1. AlNi₅Sc₁₂ (Immm): DFT-r2SCAN unit-cell volume 699.8 Å³, number of atoms in the cell 36, volume per atom 19.44 Å³
2. chalcopyrite ZnSiN₂: SevenNet-l3i5 (machine-learned potential) unit-cell volume 168.1 Å³, number of atoms in the cell 16
3. CdK₂BrCl₃ (Cm): PET-OMAD-S (machine-learned potential) unit-cell volume (14 atoms) 397.6 Å³
4. ZrCr47C48 (P-62m): DFT-r2SCAN unit-cell volume (96 atoms) 795.8 Å³
5. PtTh₂Ge₂ (P4̄m2): DFT-r2SCAN unit-cell volume 128.1 Å³, number of atoms in the cell 5
6. CdIn2GeO6 (P-6m2): DFT-r2SCAN unit-cell volume 131.3 Å³, number of formula units Z 1
7. CdZnGeSiO₆ (R3): DFT-PBE unit-cell volume (hexagonal axes) 317.8 Å³, number of atoms in the cell 30, volume per atom 10.59 Å³
8. Cu₆AuPt (Fm3̄m): PET-OMAD-S (machine-learned potential) unit-cell volume (32 atoms) 400.8 Å³
9. NpLi₅O₆ (P3₁12): DFT-r2SCAN unit-cell volume 340.6 Å³, number of formula units Z 3, volume per atom 9.460 Å³
10. Ta₆ON₅ (I4/mmm): SevenNet-0 (machine-learned potential) unit-cell volume 306.2 Å³, number of atoms in the cell 24
11. zinc-blende AlP (F-43m): DFT (LDA) unit-cell volume (Z = 4) 161.3 Å³
12. AlGaInAs₃ (P3m1): MACE-MPA-0 (machine-learned potential) unit-cell volume (6 atoms) 152.8 Å³
13. Ni₂Fe (I4/mmm): AM05 unit-cell volume 63.49 Å³, number of atoms in the cell 6
14. Bi₂NiNb₄ (I4/mcm): DFT-r2SCAN unit-cell volume 556.6 Å³, number of formula units Z 4
15. InSb₁₅Br₄₈ (Cm): HSE06+D3 unit-cell volume 4118 Å³, number of formula units Z 2
16. Ag₂GeSiS₄ (Pmn2₁): DFT-r2SCAN unit-cell volume 347.4 Å³, number of formula units Z 2
17. Cu₂YO₄ (I4₁/a): r2SCAN+U unit-cell volume 304.9 Å³, number of formula units Z 4, volume per atom 10.89 Å³
18. Sb₂SiO₅ (Cmc2₁): DFT-HSE06 unit-cell volume (32 atoms) 445.1 Å³
19. cubic BSb: DFT-r2SCAN unit-cell volume (Z = 4) 145.3 Å³, volume per atom 18.16 Å³
20. Sc5ZrRu6 (Immm): PET-OMAD-S (machine-learned potential) unit-cell volume 383.5 Å³, number of formula units Z 2
21. Rb2TeI6 (Fm-3m): r2SCAN+D4 unit-cell volume 1588 Å³, number of atoms in the cell 36
22. CdZnSeTe (Cm): DFT-r2SCAN unit-cell volume (24 atoms) 687.3 Å³
23. IrBaGe (P2₁3): DFT-PBE unit-cell volume (12 atoms) 314.8 Å³
24. SnHfPbO₆ (P4₂nm): HSE06+D3 unit-cell volume 226.6 Å³, number of atoms in the cell 18
25. ZrBaSiO₅ (C2/c): DFT-HSE06 unit-cell volume (Z = 4) 458.9 Å³, volume per atom 14.34 Å³
26. Co₂V₃PN (Fd3̄m): DFT-PBEsol unit-cell volume 1145 Å³, number of atoms in the cell 112
27. LiI (P6₃mc): DFT-r2SCAN unit-cell volume 131.9 Å³, number of formula units Z 2
28. Li₂MgSiS₄ (I4̄2m): MACE-MPA-0 (machine-learned potential) unit-cell volume (Z = 2) 323.6 Å³, volume per atom 20.23 Å³
29. Y₅Ge₂Te₂ (Cmce): r2SCAN+rVV10 unit-cell volume (36 atoms) 936.7 Å³
30. ZrHfGeSiO₈ (I4̄): DFT-PBE unit-cell volume (24 atoms) 248.7 Å³
31. Al₃ZnTi₃Si₂ (P6̄2m): PET-OMat-S (machine-learned potential) unit-cell volume 137.7 Å³, number of formula units Z 1, volume per atom 15.30 Å³
32. GaAl2P3 (I-4m2): DFT (LDA) unit-cell volume (12 atoms) 239.0 Å³